First-principles data

formula	space group	theory	result
monoclinic C<sub>12</sub>H<sub>7</sub>FeNO<sub>3</sub>S<sub>3</sub>	P2<sub>1</sub>	r²SCAN+rVV10	hole effective mass along the b axis 5.9 m0; hole effective mass at 6° from the normal to the bc plane 6.7 m0; effective hole mass along a direction tilted 6° from the c axis 14 m0
SrY2PdO6	P21/c	r2SCAN	hole effective mass along the a axis 1.7 m0; hole effective mass along the b axis 3.8 m0; hole effective mass m<sub>h</sub>* normal to the (001) plane 11 m0
BaSi(AsO4)2	C2/m	r2SCAN	hole effective mass along the b axis 1.1 m0; effective mass of holes at an angle of 9° to [10−1] 3.6 m0; effective mass of holes at an angle of 7° to [101] 24 m0
(NO2)RuF6	Cmmm, #65	r²SCAN+rVV10	hole effective mass along the a axis 23 m0
orthorhombic Pb<sub>3</sub>PoO<sub>4</sub>Br<sub>2</sub>	Amm2	r2SCAN	hole effective mass along the b axis 0.87 m0; hole effective mass along the a axis 0.98 m0; hole effective mass along the c axis 16 m0
Li2PbPuCl8	P-1	r²SCAN+rVV10	effective hole mass along a direction tilted 3° from the c axis 0.69 m0; hole effective mass at 22° from the a axis 4.5 m0; hole effective mass m<sub>h</sub>* at 21° from the b* axis 10 m0
tetragonal K<sub>2</sub>NaPuF<sub>8</sub>	I4/mmm	r2SCAN	m<sub>h</sub> (∥ ab) 21 m0
rhombohedral Ac<sub>6</sub>PuO<sub>12</sub>	R-3	r2SCAN	m<sub>h</sub> (∥ ab) 23 m0; hole effective mass along the c axis 20 m0
monoclinic YHBr<sub>3</sub>	P2/c	r²SCAN+rVV10	hole effective mass at 8° from the a axis 0.98 m0; hole eff. mass (8° from ab-plane normal) 4.9 m0; hole effective mass along the b axis 12 m0
trigonal Tl<sub>2</sub>Y<sub>2</sub>Te<sub>3</sub>Se	P3m1	r²SCAN+rVV10	m<sub>h</sub> (∥ ab) 0.34 m0; hole effective mass along the c axis 0.18 m0
Na2BaSnO4	I-42m	r2SCAN	m<sub>h</sub> (∥ ab) 5.1 m0; hole effective mass along the c axis 1.4 m0
trigonal CdInAlCl<sub>6</sub>	P312	r²SCAN+rVV10	m<sub>h</sub> (∥ ab) 1.1 m0; hole effective mass along the c axis 0.51 m0
monoclinic C<sub>14</sub>H<sub>10</sub>CuO<sub>4</sub>	P2<sub>1</sub>/c	r²SCAN+rVV10	hole effective mass along a* 2.5 m0; hole effective mass along the c axis 30 m0; hole effective mass along the b axis 46 m0
Sc2S2IBr	Pmm2	r²SCAN+rVV10	hole effective mass along the a axis 0.23 m0; hole effective mass along the b axis 1.2 m0; hole effective mass along the c axis 3.3 m0
orthorhombic TlZn<sub>2</sub>F<sub>5</sub>	Cmcm	r2SCAN	hole effective mass along the a axis 1.5 m0; hole effective mass along the c axis 4.1 m0; hole effective mass along the b axis 14 m0
Cs2RhCl2F4	I4/mmm	r2SCAN	m<sub>h</sub> (∥ ab) 6.1 m0; hole effective mass along the c axis 4.4 m0